Simulation summary

| Formula | Space group | Method | Remark | ΔH_f [eV atom⁻¹] |
|---|---|---|---|---|
| Cd1 Cu2 La2 | P4/mbm | DFT (PBE) | - | -0.26 |
| As1 Ni1 Ti1 | P63mc | r2SCAN meta-GGA | - | -0.72 |
| Hf1 Se4 Si1 | I41/amd | DFT (PBE) | doubtful: it includes the strain energy of another functional's geometry | -0.70 |
| Ba1 Be1 Ge1 O4 | Cm | r2SCAN meta-GGA | - | -2.62 |
| Cu7 K1 Se8 | I-4m2 | r2SCAN meta-GGA | - | -0.27 |
| B2 Co2 Gd1 Ir1 | Cmmm | r2SCAN meta-GGA | - | -0.52 |
| Ca2ZnP2 | I4/mmm | r2SCAN meta-GGA | doubtful | -1.00 |
| Ac1 Rb1 Se4 Si1 | P21 | r2SCAN+rVV10 | - | -1.53 |